At the r²SCAN+U level, RbPu(SO4)2 [P2/c, #13] shows an electric field gradient (EFG) Vzz at rubidium nuclei of -3.24 ×10²¹ V/m², a ηQ(Rb) of 0.68, a modulus of the rubidium nuclear quadrupole coupling e²Qq/h of 10.5 MHz, a highest NQR transition frequency for Rb of 5.62 MHz, an electric field gradient (EFG) Vzz at sulfur nuclei of -2.98 ×10²¹ V/m² and a ηQ(S) of 0.87.
According to DFT-r2SCAN, CrMn2Pt [P4/mmm, #123] has an average interband contribution to Im(ε) in the 800–2500 nm range of 15.
At the TASK level, a neutral vacancy on the S sublattice (V_S) (4-fold site) in a sheet of ditin trisulfide (30-atom cell) shows a conduction band minimum below the vacuum level of 4.33 eV.
According to DFT-HSE06, Sr10O(AsO4)6 [P-6] has a formation enthalpy of -2.39 eV atom⁻¹.